First-principles data

* C14 PuOs2: r2SCAN meta-GGA (ρλ)_max (worst transport axis) 17.2 ×10⁻¹⁶ Ω m², charge-current spin polarization Pj -45 %
* La2MgRhO6 (space group P21/c): PBEsol+U wavenumber of the most intense infrared band 563 cm⁻¹, IR intensity of the most intense mode 1121 km/mol, total IR intensity 8860 km/mol, max. polar LO freq. 656 cm⁻¹
* monoclinic CmBr2Cl (space group Pm): r2SCAN+rVV10 electron effective mass along b 33 m₀
* orthorhombic YTa2N4 (space group Cmcm): HSE06 hybrid DFT calculated E_gap with SO coupling 0.00 eV
* trigonal Sr2Ni3 (space group P-3m1): SevenNet-l3i5 (machine-learned potential) B0 57 GPa
* rhombohedral Tl2MoI6 (space group R-3): r2SCAN+U+rVV10 magnetization 0.068 T, DOS spin polarization at EF 94 %
* Sr2MnInSe5 (space group Cmc21): HSE06 hybrid DFT calculated single-spin-channel band gap 2.44 eV
* orthorhombic SmI3·9H2O (space group Pmmn): G0W0@r2SCAN (remark: 4f levels left out) calculated G0W0 direct quasiparticle gap 7.03 eV
* rhombohedral MoS2, phosphorus replacing sulfur, 3a site (0, 0, 0.42), most favorable growth conditions for the defect: r2SCAN+rVV10 with HSE06 band edges defect formation energy E^f for a mid-gap Fermi level 0.64 eV
* rhombohedral K4CdSbAs (space group R3m): r2SCAN meta-GGA B0 14 GPa
* orthorhombic La2RhNi2 (space group Immm): r2SCAN+rVV10 heat of formation -0.44 eV atom⁻¹
* monoclinic C8H12CuN6O8 (space group P21/c): r2SCAN+rVV10 hole effective mass along a direction 2° from [101] 12 m₀, hole effective mass along the b axis 41 m₀
* cubic InAl3As4 (space group P-43m): r2SCAN + SOC intrinsic thermopower at 900 K -259 μV K⁻¹
* CaYBi (space group I4/mmm): r2SCAN+rVV10 heat of formation -0.85 eV atom⁻¹
* trigonal Ta2TiSi3C6 (space group P3m1), +3% isotropic strain within the (11-20) plane: LAK (remark: doubtful: the average over energy may be far from the value at the Fermi level itself, and can even change the other way) DOS near EF (about ±0.4 eV) 0.280 states/eV per atom
* hexagonal Ba3ZnRu2O9 (space group P63/mmc): r2SCAN meta-GGA 1D u_rms(Ba) at 298 K 0.084 Å, 1D u_rms(Zn) at 298 K 0.076 Å, 1D u_rms(Ru) at 298 K 0.061 Å, 1D u_rms(O) at 298 K 0.092 Å
* LaNb2Co9 (space group R-3m): r2SCAN + SOC magnetocrystalline anisotropy constant 4.44 MJ/m³, magnetic anisotropy energy (MAE) 0.50 meV per magnetic atom, anisotropy field 11 T, magnetic hardness parameter 2.36, theoretical maximum energy product 199 kJ/m³, spin magnetisation 1.00 T
* Li2Fe3SnO8 (space group Cc): r2SCAN+U rms displacement of Sn along the a axis at 298 K 0.064 Å, square root of the b-axis mean-square displacement of Sn at 298 K 0.061 Å, Sn c-axis RMS displacement at 298 K 0.056 Å, rms displacement of O along the a axis at 298 K 0.076 Å, square root of the b-axis mean-square displacement of O at 298 K 0.074 Å, O c-axis RMS displacement at 298 K 0.075 Å
* F-43m GaP(100) on I-42d ZnSiAs2(100), fit 2: r2SCAN+rVV10 with dielectric-dependent hybrid r2SCAN band edges (remark: not checked against measurements) valence band offset ΔEv (positive if lower in ZnSiAs2) -0.39 eV, conduction band offset ΔEc (positive if lower in ZnSiAs2) 0.15 eV
* monoclinic Fe4Pt2Pd3 (space group C2/m): r2SCAN meta-GGA heat of formation -0.22 eV atom⁻¹
* rhombohedral Sr2CuO2Cl (space group R-3m): r2SCAN+U+rVV10 density ρ 4.04 g/cm^3, decomposition energy (negative if stable) 21 meV atom⁻¹
* orthorhombic BaYCuSe3 (space group Cmcm), yttrium-on-barium antisite, growth conditions giving the lowest defect formation energy: r2SCAN+rVV10 with HSE06 band edges (remark: further charges may be stable) E_f(q = +1, EF = E_VBM) -0.14 eV, E_f(q = 0, EF = E_VBM) 1.60 eV
* Hf2VTe4 (space group C2/m): r2SCAN+rVV10 magnetic moment 0.00 μ_B/atom
* orthorhombic Ca2MgSb2 (space group Cmc21), CB electrons: HSE06 + SOC peak thermoelectric power factor per relaxation time at 300 K 3.9 ×10¹⁰ W/(m K² s), peak thermoelectric power factor per relaxation time at 600 K 10 ×10¹⁰ W/(m K² s), peak thermoelectric power factor per relaxation time at 900 K 19 ×10¹⁰ W/(m K² s)